DFT results

| formula | space group | system | theory | remark | formation energy per atom [eV atom⁻¹] |
|---|---|---|---|---|---|
| Cd2Zn5Se7 | R3m | - | MACE-MPA-0 (machine-learned potential) | - | -0.68 |
| SrCuAlN | P4/nmm | - | PBEsol+D3(BJ)-ATM | - | -0.56 |
| Y2CuAu | Fm-3m | - | PBEsol | - | -0.55 |
| CoRuPt2Ni3 | Imm2 | - | r²SCAN | - | 0.01 |
| Y5Rh4 | Pnma | - | r²SCAN | - | -0.80 |
| ZrPdSi | Pnma | - | r²SCAN | - | -1.04 |
| SrNb2O6 | Pbam | - | r²SCAN | - | -3.11 |
| Y6RuTe5 | C2/m | - | r2SCAN+rVV10 | - | -1.41 |
| Fe13Si3 | Pm-3m | - | r²SCAN | - | -0.15 |
| Li6V2O7 | P-1 | - | r2SCAN+U | - | -2.38 |
| CaZn6Al | P4/mmm | - | r²SCAN | - | -0.12 |
| Cs2Te5 | Cmcm | - | r2SCAN+rVV10 | - | -0.69 |
| Cu4Si | I4/m | - | r²SCAN | - | -0.05 |
| LaPdGaAl | R3m | - | BLYP | doubtful: it includes the strain energy of another functional's geometry | -0.68 |
| Ti2Ta2NbWCo2 | P-4m2 | 2/2 superlattice | PBEsol | - | -0.12 |
| Mg3Hg2S4Se | I-4m2 | - | PBEsol | - | -0.91 |